With r2SCAN+rVV10, we obtain for a-(Nb₀.₅₃Ta₀.₄₇)₂O₅ (remark: a learned potential made the glass; the cells have voids) a S_vib(300 K) of 2.42 k_B per atom and a ZPE of 71.7 meV atom⁻¹.
Calculations on Cu₂MgSn₃S₈ (R3̄m) with r2SCAN yield a Cv(50 K) of 78 J/(mol K), a Cv(100 K) of 181 J/(mol K), a Cv(200 K) of 284 J/(mol K), a Cv(298 K) of 316 J/(mol K), a Cv(600 K) of 340 J/(mol K) and a Cv(1000 K) of 346 J/(mol K).
With r2SCAN, we obtain for Ti₁₀CoSnSb₄ (I422) an energy above the convex hull of 12 meV atom⁻¹, an energy of cohesion of 4.57 eV per atom, a density of states at the Fermi level of 0.73 per eV per atom, a Sommerfeld parameter γ from the bare DOS at EF of 27.5 mJ/(mol K²), a ρ_calc of 6.63 g cm⁻³ and a ΔEf with SOC of -0.508 eV per atom.
Calculations on suzukiite (BaVSi₂O₇) with r2SCAN+U yield a S_vib(50 K) of 12 J/(mol K), a S_vib(100 K) of 48 J/(mol K), a S_vib(200 K) of 125 J/(mol K), a S_vib(298 K) of 191 J/(mol K), a S_vib(600 K) of 342 J/(mol K) and a S_vib(1000 K) of 471 J/(mol K).
Calculations on FeNbSe₂ (P2₁/c) with r2SCAN+rVV10 yield an energy above the convex hull of 152 meV atom⁻¹, an energy of cohesion of 4.91 eV per atom, a density of states at the Fermi level of 0.19 per eV per atom, a Sommerfeld parameter γ from the bare DOS at EF of 1.84 mJ/(mol K²) and a ρ_calc of 6.28 g cm⁻³.
Calculations on Ta₂V₄N₃ (C2/m) with PBEsol+DMFT yield an electronic specific heat coefficient Cel/T of 14.589 mJ/(mol K²).
Calculations on Mg₂ScNbO₆ (R3) with r2SCAN yield a Cv(50 K) of 12 J/(mol K), a Cv(100 K) of 57 J/(mol K), a Cv(200 K) of 142 J/(mol K), a Cv(298 K) of 186 J/(mol K), a Cv(600 K) of 230 J/(mol K) and a Cv(1000 K) of 242 J/(mol K).
With PBEsol+DMFT, we obtain for CoPd (Pmma) (+3% biaxial strain in the (001) plane) (remark: doubtful: the run may have ended in a false, metastable or unconverged electronic or spin state) an electronic specific heat coefficient Cel/T of 84.36 mJ/(mol K²).
Calculations on Sr₅Sn₃ (I4/mcm) with r2SCAN yield an energy above the convex hull of 4 meV atom⁻¹, an energy of cohesion of 3.10 eV per atom, a density of states at the Fermi level of 0.17 per eV per atom, a Sommerfeld parameter γ from the bare DOS at EF of 3.28 mJ/(mol K²), a ρ_calc of 4.33 g cm⁻³ and a ΔEf with SOC of -0.761 eV per atom.
With PET-OMat, harmonic, on a structure that the potential relaxed and DFT didn't, we obtain for Y₂TiN₂ (I4/mmm) an upper edge divided by lower edge of the lowest-frequency gap in the phonon spectrum computed with a machine-learning force field (1 without a gap) of 1.03, a vibrational zero-point energy calculated with a machine learning force field of 53.1 meV atom⁻¹ and a vibrational entropy at 298 K from a machine-learning potential of 111.5 J/(mol K).
With PBEsol+DMFT, we obtain for Zr₃CrAl₂C₂ (P3m1) an electronic specific heat coefficient Cel/T of 19.344 mJ/(mol K²).
With r2SCAN+rVV10, we obtain for amorphous Ta/Zr-doped La₂O₃ (14 cation % Ta and 8 cation % Zr) (remark: a learned potential made the glass) a S_vib(300 K) of 3.03 k_B per atom and a ZPE of 53.5 meV atom⁻¹.
Calculations on ZnInGaSe₃S (P1) with r2SCAN+rVV10 yield a S_vib(50 K) of 35.0 J/(mol K), a S_vib(100 K) of 92.4 J/(mol K), a S_vib(200 K) of 184.8 J/(mol K), a S_vib(298 K) of 247.8 J/(mol K), a S_vib(600 K) of 366.1 J/(mol K) and a S_vib(1000 K) of 454.3 J/(mol K).
With PBEsol+DMFT, we obtain for a (1 0 1)-oriented surface of TiAu₂ (I4/mmm) (6.3 Å film) an electronic specific heat coefficient Cel/T of 27.000 mJ/(mol K²).
Calculations on YPd4CuZn2 (R-3m) with r2SCAN yield an energy above the convex hull of 94 meV atom⁻¹, an energy of cohesion of 3.98 eV per atom, a density of states at the Fermi level of 0.42 per eV per atom, a Sommerfeld parameter γ from the bare DOS at EF of 7.92 mJ/(mol K²) and a ρ_calc of 9.27 g cm⁻³.
With r2SCAN+U, we obtain for NiTeO₄ (P2₁/c) a Cv(50 K) of 10.8 J/(mol K), a Cv(100 K) of 39.6 J/(mol K), a Cv(200 K) of 84.0 J/(mol K), a Cv(298 K) of 109.2 J/(mol K), a Cv(600 K) of 136.8 J/(mol K) and a Cv(1000 K) of 144.6 J/(mol K).
With PBEsol+DMFT, we obtain for MgLaNi₂P₂ (P3̄m1) (-0.5% biaxial strain in the (11-20) plane) an electronic specific heat coefficient Cel/T of 8.124 mJ/(mol K²).
Calculations on BaZnIn₂Al (I4̄m2) with r2SCAN yield an energy above the convex hull of 44 meV atom⁻¹, an energy of cohesion of 2.76 eV per atom, a density of states at the Fermi level of 0.36 per eV per atom, a Sommerfeld parameter γ from the bare DOS at EF of 4.25 mJ/(mol K²) and a ρ_calc of 5.82 g cm⁻³.
With r2SCAN, we obtain for Zr₂InC MAX phase a S_vib(50 K) of 10.0 J/(mol K), a S_vib(100 K) of 34.4 J/(mol K), a S_vib(200 K) of 77.6 J/(mol K), a S_vib(298 K) of 109.6 J/(mol K), a S_vib(600 K) of 173.2 J/(mol K) and a S_vib(1000 K) of 222.8 J/(mol K).
With r2SCAN, we obtain for ScHf₂As₃ (C2/m) an energy above the convex hull of 39 meV atom⁻¹, an energy of cohesion of 5.49 eV per atom, a density of states at the Fermi level of 0.33 per eV per atom, a Sommerfeld parameter γ from the bare DOS at EF of 4.62 mJ/(mol K²), a ρ_calc of 8.46 g cm⁻³ and a ΔEf with SOC of -1.268 eV per atom.
Calculations on TiTa₂W₅ (Pm) with PBEsol+DMFT yield an electronic specific heat coefficient Cel/T of 17.912 mJ/(mol K²).
With r2SCAN, we obtain for Hf₃Mn₈Al (P3m1) an energy above the convex hull of 35 meV atom⁻¹, an energy of cohesion of 4.21 eV per atom, a density of states at the Fermi level of 0.62 per eV per atom, a Sommerfeld parameter γ from the bare DOS at EF of 17.5 mJ/(mol K²), a ρ_calc of 9.10 g cm⁻³ and a ΔEf with SOC of -0.170 eV per atom.
Calculations on CsCl-type TiTc with r2SCAN yield a S_vib(50 K) of 2.6 J/(mol K), a S_vib(100 K) of 13.8 J/(mol K), a S_vib(200 K) of 37.8 J/(mol K), a S_vib(298 K) of 55.2 J/(mol K), a S_vib(600 K) of 88.6 J/(mol K) and a S_vib(1000 K) of 113.8 J/(mol K).
With r2SCAN, we obtain for Hf₄InGaP₂ (P6̄m2) an energy above the convex hull of 70 meV atom⁻¹, an energy of cohesion of 5.57 eV per atom, a density of states at the Fermi level of 0.33 per eV per atom, a Sommerfeld parameter γ from the bare DOS at EF of 6.24 mJ/(mol K²), a ρ_calc of 10.09 g cm⁻³ and a ΔEf with SOC of -0.887 eV per atom.